First-principles data

Compound; Symmetry; Theory; Result
TaWRe2; Fm-3m; DFT (r2SCAN); "cell volume V (16 atoms) 251.8 Å³; volume per atom 15.74 Å³"
Ga2AlNAs2; Imm2; PBE+D4; "conventional cell volume 218.3 Å³; number of atoms in the cell 12"
CaLi2; Fd-3m; DFT (r2SCAN); "volume of the unit cell (Z = 8) 683.1 Å³; volume per atom 28.46 Å³"
Sc2InAuO6; P-1; DFT (r2SCAN); cell volume V (Z = 1) 117.6 Å³
Mg2(SeO3)F2; Pnma; DFT (r2SCAN); conventional cell volume (32 atoms) 375.7 Å³
Ti3Mo3PdAl; R3; r²SCAN+D3(BJ); "cell volume V (hexagonal axes, Z = 3) 367.9 Å³; volume per atom 15.33 Å³"
Al5P2As2Bi; R3m; optB88-vdW; "unit-cell volume (hexagonal axes) 719.2 Å³; number of formula units Z 3"
CaIn3Se4; Pm-3m; r²SCAN+rVV10; "volume of the unit cell 201.2 Å³; number of atoms in the cell 8; volume per atom 25.15 Å³"
ordered MgSn0.5Ge0.5P2; I-4; rMS-RPBEl; "unit-cell volume 384.7 Å³; number of atoms in the cell 16"
Nb2O3; C2/c; DFT (PBEsol); "cell volume V (20 atoms) 222.1 Å³; volume per atom 11.11 Å³"
L21 NbRu2Al; -; DFT (r2SCAN); unit-cell volume (Z = 4) 235.1 Å³
ordered Hf2TiSi0.5Ge1.5; Amm2; SOGGA; "volume of the unit cell 344.3 Å³; number of atoms in the cell 20"
ordered CaAuAs0.5Sb0.5; P3m1; DFT (PBEsol); "cell volume V 136.1 Å³; number of atoms in the cell 6"
Ba4Mg3Al; P4/mmm; AM05; "unit cell volume 303.6 Å³; number of formula units Z 1; volume per atom 37.95 Å³"
MgV2O6; Pnma; DFT (r2SCAN); "volume of the unit cell 386.3 Å³; number of atoms in the cell 36"
Sn3MgS4; Pm-3m; DFT (PBEsol); unit-cell volume (8 atoms) 179.1 Å³